Ba2CuO2F2 [I4/mmm] | r²SCAN | constant-volume heat capacity at 50 K: 40.6 J/(mol K) | constant-volume heat capacity at 100 K: 95.2 J/(mol K) | constant-volume heat capacity at 200 K: 140.7 J/(mol K) | constant-volume heat capacity at 298 K: 156.8 J/(mol K) | constant-volume heat capacity at 600 K: 169.4 J/(mol K) | constant-volume heat capacity at 1000 K: 172.9 J/(mol K)
BaPt2InGa [P4/nmm, #129] | r²SCAN | energy above the convex hull: 2 meV/atom | cohesive energy Ec: 4.58 eV atom⁻¹ | electronic DOS g(EF): 0.50 per eV per atom | γ_band: 5.85 mJ/(mol K²) | crystal density: 10.51 g cm⁻³ | formation energy per atom including spin-orbit coupling: -0.823 eV atom⁻¹
CeSm2YN4 [P2/m] | r²SCAN | energy above the convex hull: 10 meV/atom | electronic DOS g(EF): 0.50 per eV per atom | γ_band: 9.36 mJ/(mol K²) | crystal density: 7.72 g cm⁻³ | total magnetization excluding the 4f moments of samarium: 0.47 μB per formula unit
ZrNbCN [P4/mmm, #123] | PET-OMAD-S (machine-learned potential) | lowest zone-centre optic mode frequency (negative when imaginary): 180.2 cm⁻¹ | average linear CTE at 300 K: 5.992 ppm/°C | linear thermal expansion coefficient perpendicular to the c axis at 300 K: 7.051 ppm/°C | c-axis coefficient of thermal expansion (CTE) at 300 K: 3.876 ppm/°C | overall Grueneisen parameter (T = 300 K): 1.669 | Cp at 300 K: 77.28 J/(mol K)
MnAu2Zn [Fm-3m] | r²SCAN | energy above the convex hull: 9 meV/atom | cohesive energy Ec: 3.17 eV atom⁻¹ | electronic DOS g(EF): 0.34 per eV per atom | γ_band: 3.20 mJ/(mol K²) | crystal density: 13.32 g cm⁻³ | formation energy per atom including spin-orbit coupling: -0.291 eV atom⁻¹
TiTaCr4 [F-43m, #216], -2% biaxial strain in the (110) plane | PBEsol+DMFT | γ: 10.290 mJ/(mol K²)
AgZnGa3 [Cmcm, #63] | r²SCAN | energy above the convex hull: 96 meV/atom | cohesive energy Ec: 2.50 eV atom⁻¹ | electronic DOS g(EF): 0.25 per eV per atom | γ_band: 2.90 mJ/(mol K²) | crystal density: 7.18 g cm⁻³
RhTi2S4 [C2/m, #12] | r²SCAN | energy above the convex hull: 13 meV/atom | cohesive energy Ec: 5.13 eV atom⁻¹ | electronic DOS g(EF): 0.53 per eV per atom | γ_band: 8.75 mJ/(mol K²) | crystal density: 4.69 g cm⁻³